PBEsol+DMFT at 600 K, paramagnetic gives LiMn3O4 [Immm] (double counting: following, kelvin: 600) an E_g (DMFT, paramagnetic) of 1.2 eV, a DMFT long-time local moment along one axis in the paramagnetic state, maximum over sites of 4.8 μ_B and a largest equal-time local moment along one axis in DMFT of 4.81 μ_B.

PBEsol+DMFT at 600 K with a fixed double counting, paramagnetic predicts that FeCoSi [Pnma] (double counting: fixed, kelvin: 600) has an E_g (DMFT, paramagnetic) of 0.0 eV, a mass renormalisation factor within DMFT of 2.6, an electronic specific heat coefficient γ per formula unit from dynamical mean-field theory of 34.8 mJ/(mol K²), a DMFT long-time local moment along one axis in the paramagnetic state, maximum over sites of 1.3 μ_B and a largest equal-time local moment along one axis in DMFT of 2.07 μ_B.